1. ScPdAs (No. 216): r²SCAN+rVV10 unit-cell volume (12 atoms) 224.2 Å³
2. SiC (No. 5): GFN1-xTB (tight binding) unit-cell volume (24 atoms) 274.7 Å³